Simulation summary

HISS predicts that tetragonal ZnAgCuGeS4 [#82] has a softest optical mode frequency at q = 0 (negative if unstable) of 65.52 cm⁻¹.

OFR2 predicts that orthorhombic Pd3Nb2 [#71] has an electronic DOS in a window of about ±0.2 eV centered on the Fermi energy of 0.723 states/eV per atom.

r2SCAN+rVV10 gives tetragonal MnBaP [#129] a layer strain upon isolation from the bulk of -0.7 %, an interlayer spacing in the crystal of 10.00 Å and a shortest interlayer contact distance d_min of 4.94 Å.

r²SCAN gives tetragonal Sr2TeF2 [#139] a mean net atomic charge of Sr from Bader analysis of 1.61 e, a mean net atomic charge of Te from Bader analysis of -1.47 e and a mean net atomic charge of F from Bader analysis of -0.87 e.

r²SCAN gives tetragonal Y4GeAs2 [#122] a bulk elastic modulus of 76 GPa.

r²SCAN predicts that orthorhombic Y2SeS2 [#62] has a volume per atom of 22.7 A^3/atom.

r²SCAN gives orthorhombic In3PtMg6 [#58] a free-carrier plasma frequency of 4.91 eV, a Fermi velocity v_F (rms) of 7.75 ×10⁵ m/s, an electrical resistivity times electron MFP of 16.7 ×10⁻¹⁶ Ω m², a minimum plasma frequency of 4.40 eV, a ħω_p (max) of 5.66 eV and a ρλ product along the best axis of 12.7 ×10⁻¹⁶ Ω m².

r²SCAN gives trigonal RuSrTeO6 [#149] a bulk elastic modulus of 103 GPa.

r2SCAN+rVV10 gives Fr2O2 [Immm] a mean net atomic charge of Fr from Bader analysis of 0.82 e and a mean net atomic charge of O from Bader analysis of -0.82 e.

r²SCAN gives tetragonal InFe2CuSe4 [#121] an rms vibrational amplitude of copper along a single axis at T = 298 K of 0.133 Å, an rms vibrational amplitude of iron along a single axis at T = 298 K of 0.118 Å, an rms vibrational amplitude of indium along a single axis at T = 298 K of 0.115 Å and an rms vibrational amplitude of selenium along a single axis at T = 298 K of 0.108 Å.

r2SCAN+rVV10 predicts that ScH2Br [R-3m] (at 300 K) has a 3rd-order/2nd-order force ratio in percent for thermal displacements with classical statistics of 18, a four-phonon percentage of the total scattering rate of heat-carrying phonons of 6 and a percentage contribution of tunneling to thermal conductivity of 3.

r2SCAN+rVV10 gives monoclinic C3H9BF3P [#11] a 2p orbital population per C atom (occupied states) of 3.5, an occupied C 2p band centre relative to the VBM of -3.50 eV, a 1s orbital population per H atom (occupied states) of 0.7, an occupied H 1s band centre relative to the VBM of -5.12 eV, a 2p orbital population per B atom (occupied states) of 1.1 and an occupied B 2p band centre relative to the VBM of -5.10 eV.

r2SCAN+rVV10 predicts that trigonal KCsP [#164] has a net magnetization of 0.005 T and a DOS spin polarization at E_F of -73 %.

r²SCAN gives NiAu2 [I4/mmm] a mean atoms-in-molecules (AIM) basin volume for Ni of 10.6 Å^3 and a mean atoms-in-molecules (AIM) basin volume for Au of 17.7 Å^3.

r2SCAN+rVV10 with HSE06 band edges predicts that an InGaSb2 (112) [P-4m2] [zincblende (110)]/hafnium disulfide (0001) [P-3m1] stack has a valence band offset ΔE_v (positive if lower in HfS2) of 1.84 eV and a conduction band offset ΔE_c (positive if lower in HfS2) of 0.104 eV.

r2SCAN+rVV10 gives rhombohedral Ca2AtBr3 [#166] an energy above hull (E_hull) of 10 meV per atom, a calculated density of 4.11 g/cm3 and a formation energy per atom including spin-orbit coupling of -2.067 eV per atom.